First-principles data

| compound | symmetry | functional | remark | result |
|---|---|---|---|---|
| CoRhTiGe | R3m, #160 | PBEsol | - | magnetic moment per formula unit 0.00 μB |
| TaTe2 | P-6m2 | r2SCAN+rVV10 | - | total spin moment 0.74 μB per formula unit |
| MnAgAs₂O₇ | C2, #5 | r2SCAN+U | the magnetic order is undecided | net moment per formula unit 0.00 μB |
| TaFePb₂O₆ | P4/mmm, #123 | PBE | not the ground state | magnetic moment per formula unit 4.10 μB |